DFT results

Task: estimate the PBE+D3(BJ) result for MgCdCl4 [C2/m].
Answer: conventional cell volume (12 atoms) 281.5 Å³

Task: estimate the RPBE result for Al2GaNP2 [P3m1].
Answer: conventional cell volume (6 atoms) 108.8 Å³

Q: What does rMS-RPBEl give for SnPbSeTe [C2]?
A: The conventional cell volume is 507.3 Å³ and the number of formula units Z is 4.

Task: estimate the rMS-RPBEl result for Sc2TiN3 [P-3m1].
Answer: conventional cell volume 65.25 Å³ and number of atoms in the cell 6

Q: What does r2SCAN meta-GGA give for MgZnPt3Si [R3m]?
A: The conventional cell volume (hexagonal axes, 18 atoms) is 282.7 Å³ and the volume per atom is 15.71 Å³.

Q: What does r2SCAN meta-GGA give for Bi12BO20 [I23]?
A: The conventional cell volume (Z = 2) is 1012 Å³ and the volume per atom is 15.34 Å³.

Task: estimate the r²SCAN+rVV10 result for MgSc5N6 [C2/m].
Answer: conventional cell volume 269.0 Å³ and number of formula units Z 2

Task: estimate the GGA-PBEsol result for MgZnSi2P4 [I-4].
Answer: conventional cell volume (16 atoms) 316.0 Å³

Task: estimate the GGA-PBE result for BaAuSn [P-62m].
Answer: conventional cell volume (9 atoms) 272.7 Å³

Q: What does GGA-PBE give for Zr2Mo3Re [R-3m]?
A: The conventional cell volume (hexagonal axes) is 327.2 Å³ and the number of atoms in the cell is 18.

Task: estimate the PET-MAD-S 1.6 (machine-learned potential) result for RbKHgTe [F-43m].
Answer: conventional cell volume 604.9 Å³ and number of atoms in the cell 16

Q: What does PET-OMat-S (machine-learned potential) give for RhSi [Pnma]?
A: The conventional cell volume is 112.0 Å³ and the number of atoms in the cell is 8.

Q: What does r2SCAN meta-GGA give for Ru2NbAl [Fm-3m]?
A: The conventional cell volume (16 atoms) is 233.1 Å³.

Task: estimate the r2SCAN meta-GGA result for LaRuCrSi2 [I-4m2].
Answer: conventional cell volume (10 atoms) 180.1 Å³

Q: What does PET-OMat-S (machine-learned potential) give for InGa2Al3N6 [Cm]?
A: The conventional cell volume is 283.9 Å³ and the number of formula units Z is 2.

Task: estimate the r2SCAN meta-GGA result for Si2CGe [Cm].
Answer: conventional cell volume 238.7 Å³, number of atoms in the cell 16 and volume per atom 14.92 Å³